Computed values

Cu<sub>4</sub>Pt<sub>3</sub> in #44 / DFT (r2SCAN) / unscreened plasma energy of free electrons 5.26 eV / least unscreened plasma energy over polarisations 3.64 eV / plasmonic quality −ε1/ε2 at 633 nm 0.62 / sunlight absorbed by an opaque piece 30 % / daylight through a 10 nm film 24 % / width of hyperbolic range 0.00 eV
Al<sub>4</sub>PtB in #141 / DFT (r2SCAN) / unscreened plasma energy of free electrons 4.76 eV / least unscreened plasma energy over polarisations 4.52 eV / lowest plasmon 18.47 eV / sunlight absorbed by an opaque piece 50 % / daylight through a 10 nm film 32 % / width of hyperbolic range 0.00 eV
Pt<sub>2</sub>CoTi<sub>3</sub> in #123 / DFT (r2SCAN) / unscreened plasma energy of free electrons 3.77 eV / least unscreened plasma energy over polarisations 2.40 eV / lowest plasmon 12.55 eV / plasmonic quality −ε1/ε2 at 633 nm 0.14 / sunlight absorbed by an opaque piece 41 % / daylight through a 10 nm film 26 %
PtRhSb in #216 / DFT (r2SCAN) / unscreened plasma energy of free electrons 5.22 eV / lowest plasmon 17.88 eV / plasmonic quality −ε1/ε2 at 633 nm 0.43 / sunlight absorbed by an opaque piece 43 % / daylight through a 10 nm film 39 % / mean interband ε2 from 800 to 2500 nm 28